First-principles data

With r2SCAN meta-GGA, we obtain for Gd6GaSn [Fm-3m] a conventional cell volume (Z = 4) of 897.3 Å³.
Calculations on BaAl2S4 [P4/nbm, no. 125] with r2SCAN meta-GGA yield a conventional cell volume (Z = 2) of 359.7 Å³.
With optB88-vdW, we obtain for MoSeTe [P-3m1] a conventional cell volume of 147.0 Å³ and a number of atoms in the cell of 6.
Calculations on η2-AlCu with SevenNet-0 (machine-learned potential) yield a conventional cell volume of 280.0 Å³ and a number of atoms in the cell of 20.
Calculations on K2CrCl4 [Cmce, no. 64] with r2SCAN+rVV10 yield a conventional cell volume (28 atoms) of 745.1 Å³.
Calculations on rock-salt CsCl with r2SCAN meta-GGA yield a conventional cell volume (8 atoms) of 343.3 Å³.
Calculations on K3Cu3P2 [R-3m] with r2SCAN meta-GGA yield a conventional cell volume (hexagonal axes, 24 atoms) of 555.1 Å³.
With r2SCAN meta-GGA, we obtain for Ru4Ge3Si [R3, no. 146] a conventional cell volume (hexagonal axes, 24 atoms) of 336.3 Å³ and a volume per atom of 14.01 Å³.
With MACE-MPA-0 (machine-learned potential), we obtain for InBi2Te4 [Pbam, no. 55] (remark: doubtful: it relaxed to a cell whose proportions differ from the given one's by over 8%) a conventional cell volume of 508.6 Å³, a number of atoms in the cell of 14 and a volume per atom of 36.33 Å³.
Calculations on Ti2AlSi2 [Immm, no. 71] with DFT (PBEsol) yield a conventional cell volume of 147.6 Å³ and a number of atoms in the cell of 10.
With PET-OMAD-S (machine-learned potential), we obtain for SrCa2S3 [P-3m1, no. 164] a conventional cell volume of 142.3 Å³, a number of atoms in the cell of 6 and a volume per atom of 23.71 Å³.
With DFT (PBEsol), we obtain for NaCl-type SrS a conventional cell volume of 213.5 Å³, a number of atoms in the cell of 8 and a volume per atom of 26.68 Å³.
With r2SCAN+rVV10, we obtain for ZnGeCl [P-3m1, no. 164] a conventional cell volume (Z = 2) of 138.4 Å³.
With PET-OMat-S (machine-learned potential), we obtain for BaSrLa2Au8 [Immm, no. 71] a conventional cell volume of 636.7 Å³, a number of atoms in the cell of 24 and a volume per atom of 26.53 Å³.
With SevenNet-0 (machine-learned potential), we obtain for L12 Pd3Sn [Pm-3m, no. 221] a conventional cell volume (4 atoms) of 66.28 Å³.
Calculations on Zn4SnSiO8 [P3m1, no. 156] with HSE06 hybrid DFT yield a conventional cell volume of 162.9 Å³, a number of atoms in the cell of 14 and a volume per atom of 11.63 Å³.
With optB88-vdW, we obtain for Cu2GaAl2 [P-3m1, no. 164] a conventional cell volume of 77.58 Å³ and a number of atoms in the cell of 5.
Calculations on MgCoO2 [P3m1] with MACE-MPA-0 (machine-learned potential) (remark: not the ground state) yield a conventional cell volume (8 atoms) of 98.13 Å³ and a volume per atom of 12.27 Å³.
Calculations on Cu4Si [Cmcm, no. 63] with r2SCAN meta-GGA yield a conventional cell volume (60 atoms) of 694.2 Å³.
With r2SCAN meta-GGA, we obtain for ScGe2 [Cmcm, no. 63] a conventional cell volume of 220.6 Å³ and a number of atoms in the cell of 12.
With CHGNet 0.3.0 (machine-learned potential), we obtain for MgV2O6 [C2/m, no. 12] a conventional cell volume of 249.8 Å³ and a number of formula units Z of 2.
With r2SCAN+rVV10, we obtain for C8H4Br6 [C2/c, no. 15] a conventional cell volume of 1225 Å³, a number of atoms in the cell of 72 and a volume per atom of 17.01 Å³.
Calculations on ScAsO4 [I-4, no. 82] with SevenNet-l3i5+D3(BJ) (machine-learned potential) yield a conventional cell volume (Z = 2) of 269.2 Å³.
With SevenNet-l3i5+D3(BJ) (machine-learned potential), we obtain for In6Ga4As5P3Sb2 [Cm] a conventional cell volume (40 atoms) of 1057 Å³ and a volume per atom of 26.43 Å³.